Computed values

Within r²SCAN+rVV10, TlAgThSe3 [Cmcm] is found to have an energy above the ground-state hull of 0.0 meV per atom, a cohesive energy of 4.53 eV/atom, a density of 7.78 g/cc and a ΔHf (incl. SOC) of -1.171 eV/atom.
Within r²SCAN+rVV10, Rb2Ca2USe6 [C2/m] is found to have an average atomic basin volume of rubidium from Bader analysis of 29.3 Å3, an average atomic basin volume of calcium from Bader analysis of 13.9 Å3, an average atomic basin volume of uranium from Bader analysis of 18.7 Å3 and an average atomic basin volume of selenium from Bader analysis of 39.7 Å3.
Within r²SCAN+rVV10, C32H30Ag2N4O8 [P-1] is found to have an elastic tensor component C24 of 0.2 GPa, an elastic tensor component C25 of -1.6 GPa, an elastic tensor component C26 of 3.0 GPa, an elastic tensor component C34 of -3.5 GPa, an elastic tensor component C35 of -23.6 GPa and an elastic tensor component C36 of 4.7 GPa.
Within r²SCAN+rVV10, amorphous zirconium hafnium oxide (Zr0.94Hf0.06O2) (remark: a learned potential made the glass) is found to have a Born effective charge averaged over Hf atoms of 5.05 e, a Born effective charge averaged over O atoms of -2.60 e and a Born effective charge averaged over Zr atoms of 5.20 e.
Within HSE06, LaNi2Au3 [Imm2] is found to have a theoretical energy gap of 0.00 eV.
marcasite iron ditelluride [Pnnm] was studied in PET-OMAD-S (machine-learned potential), where its Voigt–Reuss–Hill shear modulus equals 66.22 GPa, its Young's modulus (Voigt–Reuss–Hill average) equals 163.6 GPa, its VRH Poisson's ratio equals 0.235, its longitudinal wave speed cL in a polycrystal equals 4.785 km/s, its isotropic aggregate VS equals 2.816 km/s and its Debye temperature derived from elastic moduli equals 338.9 K.
A (110)-oriented surface of Cu3Sn [Pm-3m] (half a layer of CuSn termination above 2 Cu) was studied in r2SCAN, where its outward displacement of the outermost Cu atoms relative to the slab centre equals -0.23 Å and its outward displacement of the outermost Sn atoms relative to the slab centre equals 0.04 Å.
YGaCO [R-3m] (-3% axial strain in the [1-100] direction) was studied in r2SCAN (remark: without LO-TO splitting), where its highest-frequency Γ mode without LO–TO splitting equals 667 cm⁻¹.